Computed values

* Nb<sub>2</sub>MoO<sub>3</sub> (P4/mmm): r²SCAN+U unit-cell volume 74.28 Å³, number of formula units Z 1
* In2BN2P (Imm2): PET-OMat-S (machine-learned potential) unit-cell volume (12 atoms) 174.3 Å³
* Ba2ZrHfO6 (Fm-3m): DFT-PBE unit-cell volume 600.6 Å³, number of atoms in the cell 40
* HfCo<sub>2</sub>Si<sub>2</sub> (I4/mmm): DFT-PBEsol unit-cell volume 129.6 Å³, number of atoms in the cell 10